Simulation summary

Ce2Ni4AlSi3 [No. 115] by DFT-r2SCAN → conventional cell volume (Z = 1) 154.7 Å³
Sc2ZrAl6 [No. 191] by DFT-r2SCAN → conventional cell volume (9 atoms) 163.0 Å³, volume per atom 18.11 Å³
LuNa2GaS4 [I-4] by DFT-r2SCAN → conventional cell volume 413.0 Å³, number of atoms in the cell 16, volume per atom 25.81 Å³
Fe3CoPdNi [Amm2] by MACE-MPA-0 (machine-learned potential) → conventional cell volume (Z = 2) 148.0 Å³
AsAl2BN4 [No. 8] by DFT-PBEsol → conventional cell volume (Z = 2) 151.2 Å³
SiGe [No. 194] by GFN1-xTB (tight binding) → conventional cell volume 74.32 Å³, number of formula units Z 2
In4NSb2As [No. 6] by DFT-PBEsol → conventional cell volume (8 atoms) 216.0 Å³
Pt3Ga2As [No. 62] by DFT-r2SCAN → conventional cell volume 391.0 Å³, number of formula units Z 4
NiCu3Ga [No. 8] by DFT-r2SCAN → conventional cell volume 116.9 Å³, number of atoms in the cell 10, volume per atom 11.69 Å³
Y2Cr3Al [No. 166] by DFT-PBEsol → conventional cell volume (hexagonal axes) 302.6 Å³, number of atoms in the cell 18, volume per atom 16.81 Å³
NbRu4Ge3 [I4/mmm] by PET-OMat-S (machine-learned potential) → conventional cell volume (Z = 2) 233.0 Å³, volume per atom 14.56 Å³
double perovskite La2MgGeO6 by DFT-r2SCAN → conventional cell volume (hexagonal axes) 351.9 Å³, number of formula units Z 3, volume per atom 11.73 Å³
BaIn6Sb2 [P4/mmm] by DFT-r2SCAN → conventional cell volume 269.7 Å³, number of formula units Z 1
In2SeS [No. 160] by r2SCAN+D3(BJ) → conventional cell volume (hexagonal axes) 335.4 Å³, number of formula units Z 3
Zn2HgTe3 [No. 24] by Stillinger-Weber (force field) → conventional cell volume 683.1 Å³, number of atoms in the cell 24
Al4NP2As [No. 6] by MACE-MPA-0 (machine-learned potential) → conventional cell volume (Z = 1) 146.2 Å³, volume per atom 18.28 Å³